{"formula": "Pb2GeSn", "sg": "R-3m, rhombohedral", "xc": "DFT-HSE06", "unit cell volume (hexagonal axes) [Å³]": 843.2, "number of atoms in the cell": 24, "volume per atom [Å³]": 35.14}
{"formula": "SrGeAs2", "sg": "I-42d", "xc": "HSE06+D3", "cell volume (Z = 4) [Å³]": 401.6}
{"formula": "Pd6SbAs2", "sg": "C2/m", "xc": "DFT-r2SCAN", "volume of the conventional unit cell (18 atoms) [Å³]": 295.6}
{"formula": "D022 VNi3", "xc": "optB88-vdW", "cell volume (8 atoms) [Å³]": 89.28}
{"formula": "Sr2LaAl9", "sg": "R-3m, rhombohedral", "xc": "PET-OMat-S (machine-learned potential)", "volume of the conventional unit cell (hexagonal axes, 36 atoms) [Å³]": 783.5}
{"formula": "ZnCdSn2As3Sb", "sg": "P1, triclinic", "xc": "DFT-r2SCAN", "conventional cell volume [Å³]": 226.7, "number of formula units Z": 1}
{"formula": "TiPd", "sg": "P4/nmm", "xc": "DFT-PBEsol", "unit cell volume [Å³]": 61.26, "number of formula units Z": 2}
{"formula": "CaTiGeO5", "sg": "C2/c, monoclinic", "xc": "DFT-HSE06", "conventional cell volume (32 atoms) [Å³]": 388.6}
{"formula": "C8H7F3O", "sg": "P212121, orthorhombic", "xc": "r2SCAN+rVV10", "cell volume V (76 atoms) [Å³]": 742.5, "volume per atom [Å³]": 9.770}
{"formula": "NaMg6AlGe3O13(OH)F", "sg": "P-1, triclinic", "xc": "DFT-r2SCAN", "volume of the unit cell (54 atoms) [Å³]": 592.9}
{"formula": "Hg3Mg3ZnSe7", "sg": "R3", "xc": "PET-OMat-S (machine-learned potential)", "unit cell volume (hexagonal axes, 42 atoms) [Å³]": 1175}
{"formula": "Ta3NiSi4", "sg": "Pm, monoclinic", "xc": "AM05", "cell volume V [Å³]": 114.1, "number of atoms in the cell": 8}
{"formula": "Sn4GeSiC2", "sg": "Pm", "xc": "SevenNet-l3i5 (machine-learned potential)", "volume of the unit cell [Å³]": 193.2, "number of formula units Z": 1, "volume per atom [Å³]": 24.15}
{"formula": "HfZrGe", "sg": "P4/mbm, tetragonal", "xc": "DFT-r2SCAN", "unit cell volume (Z = 4) [Å³]": 235.3, "volume per atom [Å³]": 19.61}
{"formula": "barium hexaboride (BaB6)", "sg": "Pm-3m, cubic", "xc": "vdW-DF2", "unit cell volume (7 atoms) [Å³]": 79.94}
{"formula": "YOBr", "sg": "P4/nmm", "xc": "optB88-vdW", "volume of the unit cell [Å³]": 122.0, "number of atoms in the cell": 6}